First-principles data

| Crystal | Space group | Method | Remark | Result |
|---|---|---|---|---|
| VTiC2 | R-3m | DFT (PBEsol) | - | volume of the unit cell (hexagonal axes) 111.9 Å³; number of formula units Z 3 |
| ZrSc2N3 | P-3m1 | DFT (PBEsol) | - | cell volume V 68.08 Å³; number of formula units Z 1; volume per atom 11.35 Å³ |
| Cu2ZnSnS4 | C2 | PET-MAD-S 1.6 (machine-learned potential) | - | volume of the unit cell (Z = 2) 318.0 Å³ |
| Li2BiNbO6 | C2/m | DFT (PBEsol) | - | volume of the conventional unit cell 510.6 Å³; number of atoms in the cell 40 |
| Ag2CuAsSe4 | Ama2 | DFT (PBEsol) | - | unit cell volume 743.2 Å³; number of atoms in the cell 32 |
| CaCNBi | R3m | RPBE+SOC | doubtful: it relaxed to a cell whose proportions differ from the given one's by over 8% | unit cell volume (hexagonal axes, Z = 3) 398.1 Å³ |
| Ge2ZrHfO6 | P4/mmm | SevenNet-l3i5 (machine-learned potential) | - | unit-cell volume 139.4 Å³; number of formula units Z 1 |
| α-tungsten | - | DFT (PBEsol) | - | cell volume 31.10 Å³; number of atoms in the cell 2 |